Calculated properties

With HSE06, we obtain for Ca2Ni3 (No. 164) a conventional cell volume (5 atoms) of 111.8 Å³.